Computed values

r2SCAN meta-GGA run on Pb2Pd3Te2 [R-3m] finished: unit-cell volume (hexagonal axes) = 497.1 Å³, number of atoms in the cell = 21, volume per atom = 23.67 Å³
r2SCAN+U run on UMn2O6 [C2/m] finished: conventional cell volume (Z = 2) = 209.9 Å³
GFN1-xTB (tight binding) run on GeBi4Te7 [P-3m1] finished: cell volume = 346.5 Å³, number of formula units Z = 1
GGA-PBEsol run on MgLiCsS2 [I-4m2] finished: unit-cell volume = 240.6 Å³, number of formula units Z = 2, volume per atom = 24.06 Å³
GGA-PBEsol run on NbMnCdZnO6 [P1] finished: cell volume = 111.8 Å³, number of atoms in the cell = 10
MS-B86bl run on Os2B3 [P63/mmc] finished: volume of the conventional unit cell (10 atoms) = 95.54 Å³
r2SCAN meta-GGA run on PtTa [P4/mmm] finished: conventional cell volume = 32.26 Å³, number of formula units Z = 1
DFT-LDA run on CsHF2 [I4/mcm] finished: cell volume (Z = 4) = 263.5 Å³
GGA-PBEsol run on Ga2TaScAs2 [F222] finished: unit cell volume (Z = 4) = 399.4 Å³
SCAN run on matlockite-type SrClF [P4/nmm] finished: volume of the unit cell = 116.5 Å³, number of atoms in the cell = 6
HSE06 hybrid DFT run on Zn3V2O8 [Cmce] finished: conventional cell volume = 581.8 Å³, number of atoms in the cell = 52
PET-OMAD-S (machine-learned potential) run on Al3Au2 [P-3m1] finished: volume of the unit cell (5 atoms) = 87.87 Å³
r2SCAN+U run on CoCaF4 [I4_1/a] finished: cell volume (24 atoms) = 300.5 Å³
r2SCAN meta-GGA run on Pt4Ir [R-3m] finished: unit cell volume (hexagonal axes, Z = 3) = 227.6 Å³
GGA-PBEsol run on Al2InP3 [I-4m2] finished: volume of the conventional unit cell (Z = 2) = 263.6 Å³
PBE+D3(BJ) run on MoNbSe2Te2 [P3m1] finished: unit cell volume = 134.8 Å³, number of atoms in the cell = 6
r2SCAN meta-GGA run on Zn3CdKP3 [R3m] finished: unit cell volume (hexagonal axes) = 508.1 Å³, number of formula units Z = 3
SCAN0 run on AlAsO4 [C222_1] finished: unit cell volume = 365.1 Å³, number of formula units Z = 4, volume per atom = 15.21 Å³
MACE-MPA-0 (machine-learned potential) run on CoAl2Ru2 [R3m] finished: cell volume V (hexagonal axes) = 205.9 Å³, number of formula units Z = 3, volume per atom = 13.73 Å³
HSE06 hybrid DFT run on PtMnFe2 [Fm-3m] finished: unit cell volume (Z = 4) = 225.1 Å³, volume per atom = 14.07 Å³
HSEsol run on neodymium orthoferrite (FeNdO3) finished: conventional cell volume (Z = 4) = 231.0 Å³, volume per atom = 11.55 Å³
r2SCAN meta-GGA run on Ir4RhFe [C2/m] finished: cell volume = 165.8 Å³, number of formula units Z = 2
vdW-DF3-opt2 run on SmGeO [R-3m] finished: unit cell volume (hexagonal axes, Z = 6) = 333.5 Å³
GGA-PBEsol run on MgBiY3Se3 [Pm-3m] finished: volume of the conventional unit cell (Z = 1) = 201.2 Å³
r2SCAN meta-GGA run on BiCrTeO6 [P-31c] finished: unit cell volume = 231.3 Å³, number of atoms in the cell = 18
r2SCAN meta-GGA run on Cu4Zr3Si4 [Immm] finished: cell volume V (22 atoms) = 333.7 Å³
PET-OMAD-S (machine-learned potential) run on Ga5NP2As2 [R3m] finished: cell volume V (hexagonal axes) = 577.8 Å³, number of atoms in the cell = 30
GGA-PBE run on Re2VAl [F-43m] finished: cell volume V = 228.7 Å³, number of formula units Z = 4
r2SCAN meta-GGA run on Pd2GdNaF8 [I422] finished: unit-cell volume (Z = 2) = 323.3 Å³
PET-MAD-S 1.6 (machine-learned potential) run on K2NaLaF6 [I4/m] finished: unit cell volume (20 atoms) = 351.9 Å³
r2SCAN meta-GGA run on In2Mn3Si [Cmmm] finished: unit cell volume (Z = 2) = 192.0 Å³
PET-MAD-S 1.6 (machine-learned potential) run on Sc2Y3 [C2/c] finished: unit cell volume = 600.0 Å³, number of atoms in the cell = 20